Simulation summary

- Ti3C2Ga MAX phase: PET-OMAD-S (machine-learned potential) conventional cell volume (Z = 2) 146.6 Å³